{"compound": "BeSeO4·4H2O", "space_group": "Cmce", "method": "r2SCAN+rVV10", "cell volume V [Å³]": 1418, "number of formula units Z": 8, "volume per atom [Å³]": 9.850}
{"compound": "CaYAgS3", "space_group": "C2/m", "method": "r²SCAN", "cell volume V [Å³]": 530.2, "number of formula units Z": 4}
{"compound": "CsTlTeSe2", "space_group": "C2/m", "method": "GGA-PBEsol", "cell volume V (20 atoms) [Å³]": 695.8, "volume per atom [Å³]": 34.79}
{"compound": "Ti8W2Ir", "space_group": "C2/m", "method": "r²SCAN", "cell volume V [Å³]": 356.2, "number of formula units Z": 2}
{"compound": "ScTiAsSe2", "space_group": "R3m", "method": "PBE+D3", "cell volume V (hexagonal axes) [Å³]": 310.5, "number of atoms in the cell": 15, "volume per atom [Å³]": 20.70}
{"compound": "TaSiAs", "space_group": "P4/nmm", "method": "PET-OMat-S (machine-learned potential)", "cell volume V [Å³]": 97.96, "number of formula units Z": 2}
{"compound": "AgGaP2S6", "space_group": "P-31c", "method": "HSE06+D3", "cell volume V (Z = 2) [Å³]": 390.4, "volume per atom [Å³]": 19.52}
{"compound": "M'-type yttrium tantalate", "method": "r²SCAN", "cell volume V (12 atoms) [Å³]": 147.7}